Calculated properties

[HSE06] Rb2Ti2O5 in C2/m, no. 12: unit cell volume = 300.1 Å³, number of formula units Z = 2, volume per atom = 16.67 Å³
[PBEsol] RuSi in Cmcm: unit cell volume (Z = 4) = 114.3 Å³, volume per atom = 14.29 Å³
[TPSS] ordered NaCl0.5Br0.5 in P4/mmm, no. 123: unit cell volume = 101.3 Å³, number of atoms in the cell = 4, volume per atom = 25.33 Å³
[PBEsol] CoPd3Au2Sn8 in Pm, no. 6: unit cell volume (Z = 1) = 292.6 Å³
[MACE-MPA-0+D3(BJ) (machine-learned potential)] HfSnGe2O8 in Cmm2, no. 35: volume of the conventional unit cell = 262.5 Å³, number of formula units Z = 2
[r2SCAN] YThW2N6 in R32, no. 155: volume of the unit cell (hexagonal axes) = 365.7 Å³, number of atoms in the cell = 30
[r2SCAN] Nb4CrFeB4 in P4/m: unit-cell volume (10 atoms) = 114.2 Å³
[PBEsol] Sc3InYN5 in Imm2, no. 44: volume of the conventional unit cell (20 atoms) = 241.6 Å³